Simulation summary

Formula  Symmetry  System  Method  Remark  Result
CoBiS  Pmn2₁, orthorhombic  -  GGA-PBEsol  -  lowest optical phonon at the zone centre (negative if imaginary) 85.31 cm⁻¹
La₂NiRh₃  R3̄m, rhombohedral  -  r2SCAN meta-GGA  -  electrons per atom (filled shells, La 5d) 2.3; band centre from the Fermi level (filled shells, La 5d) -2.76 eV; electrons per atom (filled shells, La 4f) 0.3; band centre from the Fermi level (filled shells, La 4f) -1.92 eV; electrons per atom (filled shells, Ni 3d) 8.8; band centre from the Fermi level (filled shells, Ni 3d) -1.68 eV
dibarium silicide (Ba₂Si)  Pnma, orthorhombic  -  HSE06+SOC  -  undoped Seebeck coefficient (300 K) -68 μV/K; undoped Seebeck coefficient (600 K) -30 μV/K
Sc3HfP4  Cmmm  -  r2SCAN meta-GGA  -  field gradient Vzz (Hf) 2.11 ×10²¹ V/m²; field gradient's asymmetry (Hf) 0.73; quadrupole coupling size (Hf) 172 MHz; highest NQR line (Hf) 34.8 MHz
BaAuSn3  I4mm  (101) surface, ending in half a plane of Ba over Sn and Au  r2SCAN meta-GGA  -  work function 2.8 eV
TiCoPtZn  F4̄3m, cubic  -  r2SCAN meta-GGA  -  sizes of spin moments (with spin-orbit coupling, Co) 1.60 μB
CaEu₂AsCl₃  P4/mmm, tetragonal  -  r2SCAN+rVV10  -  interband ε2 (0.5 eV) 7.1; interband ε2 (0.75 eV) 4.2; interband ε2 (1 eV) 2.6; interband ε2 (1.25 eV) 1.8; interband ε2 (1.5 eV) 1.3; interband ε2 (2 eV) 2.0
D03 Fe₃Ge  -  (110)-oriented surface, Fe₃Ge-terminated, with Fe₃Ge beneath  r2SCAN meta-GGA  -  moment within spheres of topmost atoms (Fe) 2.88 μB
Ti₄C₃N  R3̄m, rhombohedral  neutral C vacancy defect (Vac_{C}), Wyckoff 3a, (x, y, z) = (0, 0, 0), C-rich chemical potentials  r2SCAN meta-GGA  -  unrelaxed formation energy 1.73 eV; change of net moment 0.0 μB
Na3Co3MnO8  R-3m  -  r2SCAN+U  -  shear modulus 84 GPa; Young's modulus 208 GPa
Ni₆RhPt₃  P2₁/m, monoclinic  -  r2SCAN meta-GGA  -  net moment 0.7 μB/atom
CaCuO₂  P4/mmm, tetragonal  at 600 kelvin  r2SCAN meta-GGA  -  cubic forces at classical thermal displacements percent of harmonic 26; four phonon percent of heat carrying phonons scattering 23; tunnelling percent of conductivity 10
Au₈Zn₃  C2/m, monoclinic  -  r2SCAN meta-GGA  -  interband ε2 (0.5 eV) 41; interband ε2 (0.75 eV) 42; interband ε2 (1 eV) 46; interband ε2 (1.25 eV) 27; interband ε2 (1.5 eV) 16; interband ε2 (2 eV) 6.2
Cs₃(AsF₆)F  P4/mbm, tetragonal  -  r2SCAN shifted to the HSE06 gap  -  refractive index at 589 nm (across c) 1.45; refractive index at 589 nm (along c) 1.53
ScS₂  C2/m, monoclinic  -  r2SCAN meta-GGA  -  lattice thermal conductivity along a at 300 K by the Boltzmann equation in r2SCAN 3.80 W/(m K); lattice thermal conductivity along b at 300 K by the Boltzmann equation in r2SCAN 10.03 W/(m K); lattice thermal conductivity along c at 300 K by the Boltzmann equation in r2SCAN 9.34 W/(m K); free path beyond which half of the heat is carried at 300 K by the Boltzmann equation in r2SCAN 28.3 nm; mean lattice thermal conductivity with one isotope of each element at 300 K by the Boltzmann equation in r2SCAN 7.80 W/(m K); share of the heat-carrying phonons' scattering that is by four-phonon collisions at 300 K by the Boltzmann equation in r2SCAN 9.6 %
MoAs₂Te₂  P3, trigonal  -  the study of doping limits (r2SCAN+rVV10, against HSE06's band edges)  -  p-type doping limit above the valence-band top -0.36 eV; n-type doping limit below the conduction-band bottom 0.14 eV
ZrRhZn4  F-43m  -  r2SCAN meta-GGA  -  unscreened plasma energy of free electrons 1.83 eV; lowest plasmon 14.71 eV; sunlight absorbed by an opaque piece 47 %; daylight through a 10 nm film 17 %; mean interband ε2 from 800 to 2500 nm 17
barium disulfide (BaS₂)  C2/c, monoclinic  -  r2SCAN+rVV10  -  shear modulus 14 GPa; Young's modulus 38 GPa
monoclinic Nb₆C₅ (110)/rhombohedral Bi₂Se₃ (0001) stack  -  -  r2SCAN+rVV10  this method failed a lab check: work of separation  work of separation 1.91 J/m²
monoclinic TaAs₂ (100)/rhombohedral LaAlO₃ (112̄0) stack  -  -  r2SCAN+rVV10  -  shortest distance across 1.98 Å; interface dipole 0.966 eV
TaS₂/1L-antimonene  -  -  r2SCAN+rVV10  -  unrelaxed work of separation 0.313 J/m²; spacing 3.26 Å; work function of the contact 6.11 eV; change of vacuum level on adding the sheet -1.01 eV
YSbTe  I4/mmm, tetragonal  -  r2SCAN+rVV10  -  field gradient Vzz (Y) 0.80 ×10²¹ V/m²; field gradient's asymmetry (Y) 0.00; field gradient Vzz (Sb) -41.2 ×10²¹ V/m²; field gradient's asymmetry (Sb) 0.15; quadrupole coupling size (Sb) 540 MHz; highest NQR line (Sb) 161 MHz
C₂₁H₁₄BrFO₂S  P1̄, triclinic  -  r2SCAN+rVV10  -  field gradient Vzz (S) -20.1 ×10²¹ V/m²; field gradient's asymmetry (S) 0.19; quadrupole coupling size (S) 33.7 MHz; highest NQR line (S) 17.0 MHz; field gradient Vzz (Br) 72.4 ×10²¹ V/m²; field gradient's asymmetry (Br) 0.06
Cr3Si-type Mo₃Sn  -  ε_biax = -3% in the (001) plane  GGA-PBEsol  -  lowest optical phonon at the zone centre (negative if imaginary) 102.8 cm⁻¹
rhombohedral NaTmS₂ (0001)/calcium ferrite-type SrIn₂O₄ (100) stack  -  -  r2SCAN+rVV10  -  work of separation 1.29 J/m²; shortest distance across 2.17 Å; interface dipole -0.593 eV
H₂MnSeO₅  C2/c, monoclinic  neutral H vacancy defect (Vac_{H}), 36-atom supercell, elemental reference states  DFT-LDA  not the ground state; doubtful: it includes the strain energy of another functional's geometry  defect formation energy 1.3 eV
AgRhIO₆  P3̄1c, trigonal  -  r2SCAN meta-GGA  -  magnetisation 0.10 T; spin polarisation at Fermi level -66 %
tetragonal Ti₂N (210)/monoclinic La₂Si₂O₇ (001) interface  -  -  r2SCAN+rVV10 with HSE06 band edges  this method failed a lab check: a barrier's change between two metals on one substrate  electron barrier 2.07 eV; hole barrier 4.88 eV
tetragonal pentavanadium trisilicide  -  isolated P solute atom  r2SCAN meta-GGA  it replaces Si; with a chemical potential of -1.19 eV for the replaced atom  heat of solution from its element -2.11 eV
TiPt₃SiGe  P6̄m2, hexagonal  -  MACE-MPA-0 (machine-learned potential)  -  volume 15 Å³/atom
zinc-blende GaAs  F-43m  Be on Ga's site next to O on As's site  HSE06 hybrid DFT  the host may rearrange around Be_Ga–O_As(-2)  metastable transition level above valence band (-1/-2) 1.00 eV; metastable transition level below conduction band (-1/-2) 0.35 eV
CoV₃Sb₂(PO₄)₆  P1, triclinic  -  r2SCAN+U  -  sizes of spin moments (with spin-orbit coupling, Co) 2.56 μB; net spin moment (with spin-orbit coupling) 8.00 μB per formula unit